Simulation summary

According to DFT-r2SCAN, Cu₄HfSc (space group F4̄3m, #216) has a N(EF) including spin-orbit coupling of 0.70 per eV per atom and a binding energy per atom relative to free atoms (SOC included) of 4.40 eV/atom. At the DFT-r2SCAN level, MgAgAu14 (space group P4/mmm) shows a N(EF) including spin-orbit coupling of 0.29 per eV per atom. According to DFT-r2SCAN, YSc2Sn (space group P4/mmm) has a N(EF) including spin-orbit coupling of 0.65 per eV per atom. According to DFT-r2SCAN, AlCoU (space group P6̄2m, #189) has a N(EF) including spin-orbit coupling of 0.80 per eV per atom.